{"compound": "ScPd", "space_group": "Cmcm, No. 63", "method": "DFT-r2SCAN", "cell volume V [Å³]": 148.8, "number of formula units Z": 4}
{"compound": "PbSi3CGe3", "space_group": "R3m, No. 160", "method": "GFN1-xTB (tight binding)", "conventional cell volume (hexagonal axes, 24 atoms) [Å³]": 518.8, "volume per atom [Å³]": 21.62}
{"compound": "In3N2Sb", "space_group": "P31m", "method": "DFT-r2SCAN", "unit cell volume (Z = 2) [Å³]": 251.7}
{"compound": "MgBiS2Br", "space_group": "C2/m, No. 12", "method": "DFT-PBEsol", "unit cell volume (Z = 4) [Å³]": 463.9}
{"compound": "Ti3Al", "space_group": "P63/mmc", "method": "PET-OMAD-S (machine-learned potential)", "cell volume V [Å³]": 129.0, "number of atoms in the cell": 8}
{"compound": "CdSnSb2", "space_group": "R3m, No. 160", "method": "PET-OMAD-S (machine-learned potential)", "cell volume (hexagonal axes, 12 atoms) [Å³]": 411.1}
{"compound": "BaCr2O5", "space_group": "Pmmn, No. 59", "method": "CHGNet 0.3.0 (machine-learned potential)", "volume of the conventional unit cell [Å³]": 244.1, "number of formula units Z": 2}
{"compound": "Cs2MgTiSe4", "space_group": "Fddd, No. 70", "method": "DFT-PBE", "conventional cell volume [Å³]": 2416, "number of formula units Z": 8}
{"compound": "Mn2Fe3Ga3", "space_group": "Pmmm, No. 47", "method": "DFT-PBEsol", "cell volume V [Å³]": 97.24, "number of atoms in the cell": 8, "volume per atom [Å³]": 12.16}
{"compound": "AgCuAl4", "space_group": "P4/mmm, No. 123", "method": "PET-OMAD-S (machine-learned potential)", "unit cell volume [Å³]": 103.9, "number of atoms in the cell": 6}
{"compound": "galena (PbS)", "space_group": "Fm-3m, No. 225", "method": "DFT-PBEsol", "unit cell volume (8 atoms) [Å³]": 205.4}
{"compound": "Fe5F14", "space_group": "Cmmm, No. 65", "method": "r²SCAN+U", "cell volume V (38 atoms) [Å³]": 593.2}
{"compound": "In2BAlN4", "space_group": "Pm, No. 6", "method": "PET-OMat-S (machine-learned potential)", "cell volume V [Å³]": 96.61, "number of atoms in the cell": 8}
{"compound": "Co2ZnGe2", "space_group": "P-3m1, No. 164", "method": "DFT-PBEsol", "unit cell volume (5 atoms) [Å³]": 65.58}
{"compound": "AgCu", "space_group": "C2/m, No. 12", "method": "MACE-MPA-0 (machine-learned potential)", "unit cell volume [Å³]": 120.9, "number of atoms in the cell": 8}
{"compound": "KBaRuO4", "space_group": "P4/nmm", "method": "DFT-r2SCAN", "cell volume (14 atoms) [Å³]": 208.6}